Calculations on electrons in SrCaO2 (space group I41/amd) with HSE06+SOC yield a max. power factor/τ (Seebeck magnitude ≥ 100 μV/K, T = 300 K) of 10 ×10¹⁰ W/(m K² s).
With HSE06+SOC, we obtain for conduction-band electrons in Cu$_{2}$CdGeTe$_{3}$S (space group Cm, monoclinic) a max. power factor/τ (Seebeck magnitude ≥ 100 μV/K, T = 600 K) of 9.7 ×10¹⁰ W/(m K² s).
Calculations on free holes in colquiriite-type LiSrAlF$_{6}$ with HSE06+SOC (remark: The holes are so heavy that they may hop rather than move in bands, which the calculation assumes) yield a largest ratio of power factor to scattering time at 300 K of 6.5 ×10¹⁰ W/(m K² s), a largest ratio of power factor to scattering time at 600 K of 6.9 ×10¹⁰ W/(m K² s) and a largest ratio of power factor to scattering time at 900 K of 6.9 ×10¹⁰ W/(m K² s).
With r²SCAN+U+SOC, we obtain for free holes in MgNiF$_{6}$ (space group R-3, rhombohedral) (remark: The holes are so heavy that they may hop rather than move in bands, which the calculation assumes) a largest ratio of power factor to scattering time at 300 K of 23 ×10¹⁰ W/(m K² s), a largest ratio of power factor to scattering time at 600 K of 24 ×10¹⁰ W/(m K² s) and a largest ratio of power factor to scattering time at 900 K of 23 ×10¹⁰ W/(m K² s).
Calculations on free holes in SrHBr (space group P4/nmm, tetragonal) with HSE06+SOC yield a largest ratio of power factor to scattering time at 300 K of 16 ×10¹⁰ W/(m K² s), a largest ratio of power factor to scattering time at 600 K of 36 ×10¹⁰ W/(m K² s) and a largest ratio of power factor to scattering time at 900 K of 51 ×10¹⁰ W/(m K² s).
Calculations on conduction-band electrons in SrCa$_{5}$Se$_{6}$ (space group C2/m, monoclinic) with r²SCAN+SOC yield a largest ratio of power factor to scattering time at 300 K of 11 ×10¹⁰ W/(m K² s), a largest ratio of power factor to scattering time at 600 K of 29 ×10¹⁰ W/(m K² s) and a largest ratio of power factor to scattering time at 900 K of 49 ×10¹⁰ W/(m K² s).
Calculations on holes in RbCa2Ta3O10 (space group P4/mmm) with r²SCAN+SOC yield a largest ratio of power factor to scattering time at 300 K of 20 ×10¹⁰ W/(m K² s), a largest ratio of power factor to scattering time at 600 K of 30 ×10¹⁰ W/(m K² s) and a largest ratio of power factor to scattering time at 900 K of 36 ×10¹⁰ W/(m K² s).
Calculations on free holes in Cu$_{2}$AuSbS$_{4}$ (space group I-42m, tetragonal) with r²SCAN+SOC (remark: The undoped crystal's own electrons and holes change the coefficient by 10 μV/K or more up to 10²⁰ per cm³ at 300 K, up to 10²⁰ at 600 K and up to 10²¹ at 900 K, and the second set's often at heavier doping and lower temperature too. Those values hang on the overlap, and on giving electrons and holes the same relaxation time. r2SCAN can close a real gap. HSE06 gives these bands a gap of 0.34 eV) yield a max. power factor/τ (Seebeck magnitude ≥ 100 μV/K, T = 300 K) of 12 ×10¹⁰ W/(m K² s).
With r²SCAN+SOC, we obtain for free holes in Ag$_{2}$Ga$_{2}$Se$_{3}$S (space group C2, monoclinic) (remark: The undoped crystal's own electrons and holes change the coefficient by 10 μV/K or more up to 10¹⁸ per cm³ at 900 K, and the second set's often at heavier doping and lower temperature too. Those values hang on the gap, and on giving electrons and holes the same relaxation time. r2SCAN usually makes a gap too narrow. HSE06 gives these bands a gap of 1.61 eV) a largest ratio of power factor to scattering time at 300 K of 13 ×10¹⁰ W/(m K² s), a largest ratio of power factor to scattering time at 600 K of 30 ×10¹⁰ W/(m K² s) and a largest ratio of power factor to scattering time at 900 K of 41 ×10¹⁰ W/(m K² s).
Calculations on free holes in monoclinic LaBO$_{3}$ with r²SCAN+SOC yield a largest ratio of power factor to scattering time at 300 K of 7.0 ×10¹⁰ W/(m K² s), a largest ratio of power factor to scattering time at 600 K of 18 ×10¹⁰ W/(m K² s) and a largest ratio of power factor to scattering time at 900 K of 28 ×10¹⁰ W/(m K² s).
With r²SCAN+SOC, we obtain for free holes in half-Heusler LiMgAs a max. power factor/τ (Seebeck magnitude ≥ 100 μV/K, T = 300 K) of 11 ×10¹⁰ W/(m K² s).
With r²SCAN+SOC, we obtain for conduction-band electrons in BaAu$_{2}$GeTe$_{4}$ (space group I222, orthorhombic) (remark: The undoped crystal's own electrons and holes change the coefficient by 10 μV/K or more up to 10¹⁹ per cm³ at 300 K, up to 10²⁰ at 600 K and up to 10²⁰ at 900 K, and the second set's often at heavier doping and lower temperature too. Those values, of which some even have their sign reversed, hang on the overlap, and on giving electrons and holes the same relaxation time. r2SCAN can close a real gap. HSE06 gives these bands a gap of 0.11 eV) a largest ratio of power factor to scattering time at 300 K of 4.8 ×10¹⁰ W/(m K² s), a largest ratio of power factor to scattering time at 600 K of 10 ×10¹⁰ W/(m K² s) and a largest ratio of power factor to scattering time at 900 K of 14 ×10¹⁰ W/(m K² s).
Calculations on free holes in Sr$_{3}$Sn$_{2}$O$_{7}$ (space group I4/mmm, tetragonal) with r²SCAN+SOC yield a largest ratio of power factor to scattering time at 300 K of 8.6 ×10¹⁰ W/(m K² s), a largest ratio of power factor to scattering time at 600 K of 22 ×10¹⁰ W/(m K² s) and a largest ratio of power factor to scattering time at 900 K of 31 ×10¹⁰ W/(m K² s).
With HSE06+SOC, we obtain for free holes in Sn$_{4}$SeS$_{3}$ (space group Pm, monoclinic) a largest ratio of power factor to scattering time at 300 K of 6.1 ×10¹⁰ W/(m K² s) and a largest ratio of power factor to scattering time at 900 K of 29 ×10¹⁰ W/(m K² s).
Calculations on electrons in Ag2GeS3 (space group Cmc21) with HSE06+SOC yield a largest ratio of power factor to scattering time at 300 K of 1.8 ×10¹⁰ W/(m K² s), a largest ratio of power factor to scattering time at 600 K of 4.9 ×10¹⁰ W/(m K² s) and a largest ratio of power factor to scattering time at 900 K of 8.3 ×10¹⁰ W/(m K² s).
Calculations on free holes in half-Heusler HoNiSb with HSE06 hybrid DFT yield a largest ratio of power factor to scattering time at 300 K of 9.0 ×10¹⁰ W/(m K² s), a largest ratio of power factor to scattering time at 600 K of 23 ×10¹⁰ W/(m K² s) and a largest ratio of power factor to scattering time at 900 K of 41 ×10¹⁰ W/(m K² s).
With r²SCAN+SOC, we obtain for conduction-band electrons in PbSO$_{3}$ (space group P2$_{1}$/m, monoclinic) a largest ratio of power factor to scattering time at 300 K of 12 ×10¹⁰ W/(m K² s), a largest ratio of power factor to scattering time at 600 K of 27 ×10¹⁰ W/(m K² s) and a largest ratio of power factor to scattering time at 900 K of 36 ×10¹⁰ W/(m K² s).
Calculations on conduction-band electrons in Ba$_{2}$InGaO$_{5}$ (space group Imma, orthorhombic) with r²SCAN+SOC yield a largest ratio of power factor to scattering time at 300 K of 2.2 ×10¹⁰ W/(m K² s), a largest ratio of power factor to scattering time at 600 K of 6.1 ×10¹⁰ W/(m K² s) and a largest ratio of power factor to scattering time at 900 K of 11 ×10¹⁰ W/(m K² s).
With HSE06+SOC, we obtain for free holes in CaNb$_{2}$O$_{6}$ (space group C2/m, monoclinic) a largest ratio of power factor to scattering time at 300 K of 12 ×10¹⁰ W/(m K² s), a largest ratio of power factor to scattering time at 600 K of 30 ×10¹⁰ W/(m K² s) and a largest ratio of power factor to scattering time at 900 K of 36 ×10¹⁰ W/(m K² s).
Calculations on free holes in PtAlTaO$_{6}$ (space group P4$_{2}$nm, tetragonal) with HSE06+SOC yield a largest ratio of power factor to scattering time at 300 K of 16 ×10¹⁰ W/(m K² s), a largest ratio of power factor to scattering time at 600 K of 25 ×10¹⁰ W/(m K² s) and a largest ratio of power factor to scattering time at 900 K of 26 ×10¹⁰ W/(m K² s).
Calculations on free holes in stannite CuZn$_{2}$GaSe$_{4}$ (space group I-42m, tetragonal) with r²SCAN+SOC (remark: The undoped crystal's own electrons and holes change the coefficient by 10 μV/K or more up to 10¹⁸ per cm³ at 900 K, and the second set's often at heavier doping and lower temperature too. Those values hang on the gap, and on giving electrons and holes the same relaxation time. r2SCAN usually makes a gap too narrow. HSE06 gives these bands a gap of 1.73 eV) yield a max. power factor/τ (Seebeck magnitude ≥ 100 μV/K, T = 300 K) of 11 ×10¹⁰ W/(m K² s).
Calculations on free holes in ZnInAlSe$_{4}$ (space group I-4, tetragonal) with r²SCAN+SOC yield a largest ratio of power factor to scattering time at 300 K of 14 ×10¹⁰ W/(m K² s), a largest ratio of power factor to scattering time at 600 K of 42 ×10¹⁰ W/(m K² s) and a largest ratio of power factor to scattering time at 900 K of 66 ×10¹⁰ W/(m K² s).
With r²SCAN+SOC, we obtain for free holes in Na$_{2}$CS$_{3}$ (space group C2/c, monoclinic) a largest ratio of power factor to scattering time at 300 K of 15 ×10¹⁰ W/(m K² s), a largest ratio of power factor to scattering time at 600 K of 24 ×10¹⁰ W/(m K² s) and a largest ratio of power factor to scattering time at 900 K of 31 ×10¹⁰ W/(m K² s).
Calculations on free holes in theta-TaN (space group P-6m2, hexagonal) with r²SCAN+SOC (remark: The undoped crystal's own electrons and holes change the coefficient by 10 μV/K or more up to 10¹⁹ per cm³ at 300 K, up to 10²⁰ at 600 K and up to 10²⁰ at 900 K, and the second set's often at heavier doping and lower temperature too. Those values hang on the overlap, and on giving electrons and holes the same relaxation time. r2SCAN can close a real gap. HSE06 gives these bands no gap) yield a largest ratio of power factor to scattering time at 300 K of 3.6 ×10¹⁰ W/(m K² s), a largest ratio of power factor to scattering time at 600 K of 15 ×10¹⁰ W/(m K² s) and a largest ratio of power factor to scattering time at 900 K of 36 ×10¹⁰ W/(m K² s).
With HSE06+SOC, we obtain for free holes in Ca$_{2}$TeO$_{5}$ (space group C2/c, monoclinic) a largest ratio of power factor to scattering time at 300 K of 8.1 ×10¹⁰ W/(m K² s), a largest ratio of power factor to scattering time at 600 K of 23 ×10¹⁰ W/(m K² s) and a largest ratio of power factor to scattering time at 900 K of 33 ×10¹⁰ W/(m K² s).
Calculations on conduction-band electrons in Ga(NH$_{3}$)F$_{3}$ (space group Aem2, orthorhombic) with HSE06+SOC yield a largest ratio of power factor to scattering time at 300 K of 3.0 ×10¹⁰ W/(m K² s), a largest ratio of power factor to scattering time at 600 K of 8.5 ×10¹⁰ W/(m K² s) and a largest ratio of power factor to scattering time at 900 K of 15 ×10¹⁰ W/(m K² s).
With r²SCAN+SOC, we obtain for conduction-band electrons in SC16 GaAs (remark: The undoped crystal's own electrons and holes change the coefficient by 10 μV/K or more up to 10¹⁸ per cm³ at 300 K, up to 10¹⁹ at 600 K and up to 10¹⁹ at 900 K, and the second set's often at heavier doping and lower temperature too. Those values hang on the gap, and on giving electrons and holes the same relaxation time. r2SCAN can close a real gap) a largest ratio of power factor to scattering time at 300 K of 9.6 ×10¹⁰ W/(m K² s), a largest ratio of power factor to scattering time at 600 K of 28 ×10¹⁰ W/(m K² s) and a largest ratio of power factor to scattering time at 900 K of 44 ×10¹⁰ W/(m K² s).
With r²SCAN+SOC, we obtain for free holes in PrNbO$_{4}$ (space group C2/c, monoclinic) a largest ratio of power factor to scattering time at 300 K of 14 ×10¹⁰ W/(m K² s), a largest ratio of power factor to scattering time at 600 K of 26 ×10¹⁰ W/(m K² s) and a largest ratio of power factor to scattering time at 900 K of 31 ×10¹⁰ W/(m K² s).
With r²SCAN+SOC, we obtain for free holes in Be$_{2}$SnGeAs$_{4}$ (space group I-4, tetragonal) (remark: The undoped crystal's own electrons and holes change the coefficient by 10 μV/K or more up to 10¹⁸ per cm³ at 900 K, and the second set's often at heavier doping and lower temperature too. Those values hang on the gap, and on giving electrons and holes the same relaxation time. r2SCAN usually makes a gap too narrow. HSE06 gives these bands a gap of 1.19 eV) a max. power factor/τ (Seebeck magnitude ≥ 100 μV/K, T = 300 K) of 6.2 ×10¹⁰ W/(m K² s), a max. power factor/τ (Seebeck magnitude ≥ 100 μV/K, T = 600 K) of 25 ×10¹⁰ W/(m K² s) and a max. power factor/τ (Seebeck magnitude ≥ 100 μV/K, T = 900 K) of 55 ×10¹⁰ W/(m K² s).
With HSE06+SOC, we obtain for conduction-band electrons in HT-clinoenstatite MgSiO$_{3}$ a largest ratio of power factor to scattering time at 300 K of 2.8 ×10¹⁰ W/(m K² s), a largest ratio of power factor to scattering time at 600 K of 7.7 ×10¹⁰ W/(m K² s) and a largest ratio of power factor to scattering time at 900 K of 14 ×10¹⁰ W/(m K² s).
With r²SCAN+SOC, we obtain for free holes in RbPt$_{2}$Se$_{3}$ (space group R-3m, rhombohedral) (remark: The undoped crystal's own electrons and holes change the coefficient by 10 μV/K or more up to 10¹⁹ per cm³ at 900 K, and the second set's often at heavier doping and lower temperature too. Those values, of which some even have their sign reversed, hang on the gap, and on giving electrons and holes the same relaxation time. r2SCAN usually makes a gap too narrow. HSE06 gives these bands a gap of 1.53 eV) a largest ratio of power factor to scattering time at 300 K of 12 ×10¹⁰ W/(m K² s), a largest ratio of power factor to scattering time at 600 K of 20 ×10¹⁰ W/(m K² s) and a largest ratio of power factor to scattering time at 900 K of 26 ×10¹⁰ W/(m K² s).
Calculations on free holes in Zn$_{4}$OS$_{3}$ (space group P-43m, cubic) with HSE06+SOC yield a max. power factor/τ (Seebeck magnitude ≥ 100 μV/K, T = 300 K) of 21 ×10¹⁰ W/(m K² s).